| Crystal | Space group | Method | Remark | Net magnetic moment [μB/formula unit] |
|---|---|---|---|---|
| MgCd2Te3 | Cc | r²SCAN | - | 0.00 |
| Sc2Mo3O12 | R-3c | r²SCAN | - | 0.00 |
| Ti2Os3Si | Cmmm | r²SCAN | - | 0.00 |
| Sr2CuSeO6 | C2/m | HSE06 | - | 0.00 |
| MgO | Fm-3m | r²SCAN | - | 0.00 |
| Co5Ga3 | Immm | r²SCAN | the magnetic order is undecided | 5.22 |
| ReNbMo2S8 | P-6m2 | LDA | - | 0.00 |
| La2Hf2O5S2 | I4/mmm | r²SCAN | - | 0.00 |